With r2SCAN+rVV10, we obtain for In2HoKI6 in R3 (remark: 4f levels left out) an energy above hull (E_hull) of 54 meV/atom, a volumetric mass density of 4.50 g/cm3 and a formation enthalpy with spin-orbit coupling of -1.121 eV atom⁻¹.

With r2SCAN meta-GGA, we obtain for CaSrGe in P-62m an absolute value of eQV_zz/h at the calcium nucleus of 1.40 MHz and a highest-frequency Ca NQR line of 0.298 MHz.

Calculations on Mg(VO)2(PO4)2·4H2O in I4/m with r2SCAN+U yield a θ_CW of -0.41 K.

With r2SCAN+rVV10 shifted to the HSE06 gap, we obtain for Ca4SiBr4 in C2/m a refractive index n (λ → ∞) of 2.35, a clamped-ion dielectric permittivity ε(∞) of 5.53, a refractive index at 589 nm of 2.80, a long-wavelength refractive-index anisotropy of 0.204, a Δn(589 nm) of 0.189 and an absorption threshold for vertical transitions at α = 1 μm⁻¹ of 1.08 eV.

Calculations on Co2CaSbN in Cmcm with r2SCAN meta-GGA yield an elastic shear modulus of 47.0 GPa, an elastic modulus (E) of 120 GPa, a Poisson's ratio of 0.28, a volumetric mass density of 6.26 g/cm3, a B of 89.8 GPa and an elastic anisotropy index Aᵁ of 0.15.

Calculations on Y3Pt2Ga4 in C2/m with r2SCAN meta-GGA (remark: metallic, and in good metals electrons carry most of the heat) yield a B/G ratio of 1.91, a speed of sound (longitudinal) of 4.42 km s⁻¹, a transverse sound velocity of 2.45 km s⁻¹, an average elastic wave velocity v_m of 2.73 km s⁻¹, a Debye temperature (Θ_D) of 300 K and a κ_L,min of 0.70 W m-1 K-1.

With r2SCAN+rVV10 with HSE06 band edges, we obtain for an arsenic self-interstitial (As(i)) in As2SO6 in P2_12_12 (remark: further charges may be stable) a triple donor level (3+/2+) above E_v of 1.29 eV, a triple donor level (3+/2+) below E_c of 4.50 eV, a double donor level (2+/+) above E_v of 1.42 eV, a double donor level (2+/+) below E_c of 4.38 eV, a donor level (+/0) above E_v of 2.83 eV and a donor level (+/0) below E_c of 2.97 eV.

With r2SCAN meta-GGA, we obtain for Ti2FeNi13Zn8Ga2Al4 in Amm2 (remark: the magnetic order is undecided) a net magnetization of 0.05 μB/atom.

Calculations on AuBa2As in R3m with r2SCAN+rVV10 yield an energy above hull (E_hull) of 122 meV/atom, a cohesive energy per atom of 3.86 eV atom⁻¹, a volumetric mass density of 6.10 g/cm3 and a formation enthalpy with spin-orbit coupling of -1.004 eV atom⁻¹.

Calculations on Cu4Ni3Ca2 in Fmmm with r2SCAN meta-GGA (remark: elastically unstable) yield an elastic tensor component C44 of 47.6 GPa, an elastic tensor component C55 of -84.0 GPa and an elastic tensor component C66 of 49.5 GPa.

Calculations on Ni4ZrSc2Ge2Si2 in Immm with r2SCAN meta-GGA yield an unscreened plasma frequency of 2.61 eV, a square root of the mean-square Fermi velocity of 2.32 ×10⁵ m/s, an interconnect figure of merit ρλ of 19.1 ×10⁻¹⁶ Ω m², a lowest free-carrier plasma energy of 2.02 eV, a largest principal value of ω_p of 3.04 eV and a ρλ product along the best axis of 15.5 ×10⁻¹⁶ Ω m².

With r2SCAN meta-GGA, we obtain for recoil-free γ-ray resonance absorption by ruthenium-99 in Ru4MnZr5 in P4/mmm a site-averaged isomer shift δ_IS (rel. to Ru metal) of -0.02 mm/s.